Simulation summary

Compound  Functional  Remark  Result
germanium–ZnxCd1−xS (x = 0.1875) heterointerface, coherently strained to (110)-oriented Ge  HSE06 + SOC  this method failed a lab check: barrier for electrons  conduction band step from Ge to Zn0.1875Cd0.8125S -0.381 eV
indium antimonide–MgSe1−xTex (x = 0.9375) heterointerface, coherently strained to (110)-oriented InSb  HSE06 + SOC  this method failed a lab check: barrier for electrons  conduction band step from InSb to MgSe0.0625Te0.9375 1.174 eV
AlAs1−xPx (x = 0.375)–AlxGa1−xAs (x = 0.25) heterointerface, coherently strained to (001)-oriented GaAs  HSE06 + SOC  -  conduction band step from AlAs0.625P0.375 to Al0.25Ga0.75As 0.250 eV; valence band step from Al0.25Ga0.75As to AlAs0.625P0.375 -0.562 eV; computed Eg(AlAs0.625P0.375) 1.935 eV; computed Eg(Al0.25Ga0.75As) 1.623 eV
Zn0.1875Mg0.8125Se/Cd0.0625Mg0.9375Se on InP(001)  HSE06 + SOC  -  conduction band step from Zn0.1875Mg0.8125Se to Cd0.0625Mg0.9375Se 0.021 eV; valence band step from Cd0.0625Mg0.9375Se to Zn0.1875Mg0.8125Se 0.082 eV; computed Eg(Zn0.1875Mg0.8125Se) 3.220 eV; computed Eg(Cd0.0625Mg0.9375Se) 3.323 eV
sodium niobate–sodium antimonate heterointerface, coherently strained to (001)-oriented NaNbO3  a dielectric-dependent hybrid + SOC  this method failed a lab check: barrier for electrons  conduction band step from NaNbO3 to NaSbO3 -0.667 eV
In0.5625Al0.1875Ga0.25As0.5P0.5–indium phosphide heterointerface, coherently strained to (110)-oriented InP  HSE06 + SOC  -  conduction band step from In0.5625Al0.1875Ga0.25As0.5P0.5 to InP -0.014 eV; valence band step from InP to In0.5625Al0.1875Ga0.25As0.5P0.5 0.200 eV; computed Eg(In0.5625Al0.1875Ga0.25As0.5P0.5) 1.199 eV; computed Eg(InP) 1.384 eV
LaGaO3/LaAlO3 on LaAlO3(001)  a dielectric-dependent hybrid + SOC  this method failed a lab check: barrier for electrons  conduction band step from LaGaO3 to LaAlO3 0.193 eV
AlxGa1−xAs (x = 0.9375)–gallium arsenide heterointerface, coherently strained to (110)-oriented GaAs  HSE06 + SOC  -  conduction band step from Al0.9375Ga0.0625As to GaAs -0.119 eV; valence band step from GaAs to Al0.9375Ga0.0625As -0.541 eV; computed Eg(Al0.9375Ga0.0625As) 1.964 eV; computed Eg(GaAs) 1.304 eV